formula  space group  theory  ΔE_coh (AFQMC − DFT) [eV/atom]
CaCu2Se2  P-3m1  AFQMC on cohesion (against r²SCAN)  -0.18
AlB2P3  Imm2  AFQMC on cohesion (against r²SCAN)  0.03
ZrSnO4  #13  AFQMC on cohesion (against r²SCAN)  0.09